Calculated properties

K6Na14ZnTl18 in Pm-3 | r2SCAN | theoretical least direct gap 0.36 eV | theoretical band gap with spin-orbit coupling 0.00 eV
C$_{12}$H$_{17}$ClN$_{2}$OS in P$\bar{1}$ | r²SCAN+rVV10 | elastic constant (C45) 0.8 GPa | elastic constant (C46) -0.5 GPa | elastic constant (C56) -2.0 GPa
Al4 La1 Os1 in Pmma, +2.4% biaxial strain in the (010) plane, other dimensions held | MACE-MPA-0 (machine-learned potential) | energy relative to the unstrained cell 13.50 meV/atom | mean in-plane stress, positive in tension 4.384 GPa
Ga1 Si1 Te1 in R$\bar{3}$m | r²SCAN + spin-orbit coupling (remark: The undoped crystal's own electrons and holes change the coefficient by 10 μV/K or more up to 10¹⁸ per cm³ at 900 K, and the second set's often at heavier doping and lower temperature too. Those values hang on the gap, and on giving electrons and holes the same relaxation time. r2SCAN usually makes a gap too narrow. HSE06 gives these bands a gap of 1.08 eV) | undoped Seebeck coefficient (600 K) -60 μV/K | undoped Seebeck coefficient (900 K) -54 μV/K
hexagonal gallium phosphide | r²SCAN + spin-orbit coupling | undoped conductivity over relaxation time (a, 900 K) 0.00045 ×10¹⁸ per Ω m s | undoped conductivity over relaxation time (c, 900 K) 0.00029 ×10¹⁸ per Ω m s
WNbMo3 in R3m | MACE-MPA-0 (machine-learned potential) | volume 16 Å³ per atom
Ac2 Rb2 Se6 U1 in C2/m | r²SCAN+rVV10 | electron mass (along b) 27 m_e | electron mass (at 5° from a) 30 m_e
In1 O6 Pu1 Sr2 in P2$_{1}$/c | r2SCAN | magnetisation 0.24 T
BeTe (beryllium telluride) in F$\bar{4}$3m, at 600 K | r2SCAN | median free path (heat carriers) 81 nm | median speed (heat carriers) 2.4 km/s | median lifetime (heat carriers) 31 ps
Hf1 Pt6 Sc5 in Immm | r2SCAN | reflectance (450 nm) 13 % | reflectance (550 nm) 51 % | reflectance (633 nm) 61 % | reflectance (650 nm) 62 %
C2 Na1 O2 in P2$_{1}$/c | r2SCAN | hole mass (at 9° from the normal to the ab plane) 1.8 m_e | hole mass (along b) 2.3 m_e | hole mass (at 9° from a) 24 m_e
C1 Co1 Ir1 Mg1 Ru1 in Pmmm, 1 + 1 superlattice | r2SCAN | theoretical band gap 0.0 eV